| Crystal | Symmetry | Theory | Bulk modulus [GPa] |
|---|---|---|---|
| monoclinic BiSb7 | Pm, monoclinic | r2SCAN+rVV10 | 38 |
| tetragonal Rh2MnMg | P4/mmm, tetragonal | r²SCAN | 152 |